Simulation summary

With r2SCAN with HSE06 band edges, we obtain for niobium substituting for titanium in normal spinel Mg2TiO4 in Fd-3m, #227 a zero phonon line (hole capture at charge 0) of 4.91 eV, a relaxation energy (hole capture at charge 0) of 1.22 eV, a mean phonon energy (hole capture at charge 0) of 88 meV, a lower bound on the Huang Rhys factor (hole capture at charge 0) of 13.8 and an emission peak if radiative (hole capture at charge 0) of 3.68 eV.
With r²SCAN, we obtain for orthorhombic TiVCo in Cmcm, #63 a mean interband ε2 from 800 to 2500 nm of 40.